Task: estimate the r²SCAN+DMFT at 600 K with a fixed double counting, paramagnetic result for Y12MnCo4Pb (space group Immm) (double counting: fixed, bands: r2scan, kelvin: 600).
Answer: paramagnet's gap by DMFT 0.0 eV, paramagnet's largest lasting local moment along one axis by DMFT 2.90 μB and largest instantaneous local moment along one axis by DMFT 3.21 μB

Q: What does r²SCAN+DMFT at 600 K with a fixed double counting, paramagnetic give for ZrTiMn4 (space group P63mc) (double counting: fixed, bands: r2scan, kelvin: 600)?
A: The paramagnet's gap by DMFT is 0.0 eV, the mass enhancement by DMFT is 1.41, the electronic heat capacity coefficient γ by DMFT, per formula unit is 24.4 mJ/(mol K²), the paramagnet's largest lasting local moment along one axis by DMFT is 0.47 μB and the largest instantaneous local moment along one axis by DMFT is 2.03 μB.

Q: What does PBEsol+DMFT at 600 K with a fixed double counting, paramagnetic give for Ni2Pd4Te (space group P4/mmm) (double counting: fixed, bands: pbesol, kelvin: 600)?
A: The paramagnet's gap by DMFT is 0.0 eV, the paramagnet's largest lasting local moment along one axis by DMFT is 0.74 μB and the largest instantaneous local moment along one axis by DMFT is 1.05 μB.

Task: estimate the r²SCAN+DMFT at 600 K with a fixed double counting, paramagnetic result for Na7CaTi8Te16 (space group P-3m1) (double counting: fixed, bands: r2scan, kelvin: 600).
Answer: paramagnet's gap by DMFT 0.0 eV, paramagnet's largest lasting local moment along one axis by DMFT 0.90 μB and largest instantaneous local moment along one axis by DMFT 1.68 μB

Q: What does PBEsol+DMFT at 600 K with a fixed double counting, paramagnetic give for NiPd6Te (space group Fm-3m) (double counting: fixed, bands: pbesol, kelvin: 600)?
A: The paramagnet's gap by DMFT is 0.0 eV, the paramagnet's largest lasting local moment along one axis by DMFT is 0.80 μB and the largest instantaneous local moment along one axis by DMFT is 1.05 μB.